Simulation summary

Q: What does r2SCAN meta-GGA give for Ag₅SbS₆ (space group C2/m, no. 12)?
A: The Fermi-level DOS including spin-orbit effects is 0.44 per eV per atom.

Q: What does r2SCAN meta-GGA give for Al₄Au₅Ag (space group Immm, no. 71)?
A: The Fermi-level DOS including spin-orbit effects is 0.28 per eV per atom.

Task: estimate the r2SCAN meta-GGA result for Hf7Co2Bi2 (space group Imm2).
Answer: Fermi-level DOS including spin-orbit effects 0.73 per eV per atom